Computed values

When rhombohedral Br6MgRb2V in R-3m is calculated with r2SCAN+U+rVV10, the average Bader charge of Rb is 0.88 e, the average Bader charge of Mg is 1.72 e, the average Bader charge of V is 1.35 e and the average Bader charge of Br is -0.80 e.
We ran r2SCAN+U on orthorhombic CoNi2O8V2 in Cmce and found that its magnetic moment per atom is 0.54 μ_B/atom.
We ran r²SCAN on monoclinic BaO9Te4 in C2/c and found that its incompressibility is 34 GPa.
When La3Os in Pnma is calculated with r²SCAN, the unscreened Drude plasma energy is 1.76 eV, the minimum unscreened ħω_p over polarizations is 1.67 eV, the lowest plasmon frequency is 10.24 eV, the negative of the ratio of the real to the imaginary part of the permittivity at 633 nm is 0.09, the solar absorptance of an opaque sample is 40 % and the visible transmittance T_vis at a film thickness of 10 nm is 23 %.
We ran r²SCAN on orthorhombic Si2TaW2Zr in Fmm2 and found that its mean density of states in a window of roughly ±0.2 eV centred on EF is 0.709 states/eV per atom.
We ran r²SCAN on trigonal HfPtS3Te in P3m1 and found that its electron effective mass is 0.65 mₑ.
We ran r²SCAN on trigonal Nb3V2W4 in P-3m1 and found that its cell volume per atom is 15.9 Å3/atom.
We ran r2SCAN+rVV10 on monoclinic Na2Pu2Se6Ti in C2/m and found that its modulus of the Pu atomic spin moment with SO coupling is 4.54 μ_B, its modulus of the Ti atomic spin moment with SO coupling is 0.30 μ_B and its spin contribution to the total magnetic moment with SOC is 9.70 μB per formula unit.